non-crystalline O0.6364La0.1818Si0.1818, Re_Si defect, average over sites by HSE (remark: this method failed its lab check; a learned potential made the glass) → transition level above valence band (0/-1) 3.92 eV, transition level below conduction band (0/-1) 1.92 eV, transition level above valence band (+2/0) 2.84 eV, transition level below conduction band (+2/0) 2.99 eV
Pr2Zr3O8Br2 (space group Pbcn) by HSE (remark: 4f levels left out) → calculated band gap 5.13 eV
C14H12Cl2N2O (space group P-1) by r2SCAN+rVV10 → formation energy -0.09 eV per atom
VGeS4 (space group I41md) by HSE → volume 18.7 Å³ per atom
K3TlY2O6 (space group C2/m) by HSE → calculated band gap 3.44 eV
NaHgIn (space group P-6m2) by r²SCAN → field gradient Vzz (Na) 0.14 ×10²¹ V/m², field gradient's asymmetry (Na) 0.00, quadrupole coupling size (Na) 0.364 MHz, highest NQR line (Na) 0.182 MHz, field gradient Vzz (In) 8.78 ×10²¹ V/m², field gradient's asymmetry (In) 0.00
tetragonal zirconium oxide sulfide, CB electrons by r2SCAN + SOC → Seebeck coefficient at 900 K (doping 1e+18 per cm³) -536 μV/K, Seebeck coefficient at 900 K (doping 1e+19 per cm³) -341 μV/K, Seebeck coefficient at 900 K (doping 1e+20 per cm³) -159 μV/K
CuAg5 (space group Cmmm), (001) plane strained biaxially by +3% by SevenNet-l3i5 (machine-learned potential) → volume 17.3 Å³ per atom